First-principles data

We ran DFT-HSE06 on LiBS2 (I-42d) and found that its density is 2.324 g/cm³, its mean distance to the nearest neighbour is 2.051 Å, its lattice constant a is 5.336 Å, its lattice constant c is 8.216 Å and its mean distance from S to its 2 nearest neighbours is 1.932 Å.
Experiment gives LuGaO3 (phase not stated) a density of 8.8 g/cm³. When perovskite LuGaO3 (Pnma) is calculated with DFT-r2SCAN, the density is 9.044 g/cm³, the mean distance to the nearest neighbour is 2.022 Å, the lattice constant a is 5.514 Å, the lattice constant b is 7.507 Å, the lattice constant c is 5.193 Å and the shortest distance from Ga to another atom is 1.979 Å.
We ran DFT-r2SCAN on YNiRuIrPdZn (#8) and found that its density is 11.06 g/cm³, its energy above competing phases is 77 meV/atom, its cohesive energy is 5.09 eV/atom and its states at Fermi level is 0.69 per eV per atom.
We ran DFT-r2SCAN on BaPdO2 (barium palladium oxide) (#148) and found that its density is 5.81 g/cm³, its energy above competing phases is 140 meV/atom and its cohesive energy is 4.63 eV/atom.